Calculated properties

Within DFT-r2SCAN, Pd4HfCa3 (P4/mmm) is found to have an interband contribution to ε_2 at 3 eV of 5.0 and an interband contribution to ε_2 at 5 eV of 6.8.